Compound	Symmetry	Method	Volume [Å³ per atom]
Rb2NpNbO6	No. 225	r2SCAN meta-GGA	14.6
La6Ir3Zn	P21/m	r2SCAN meta-GGA	30.2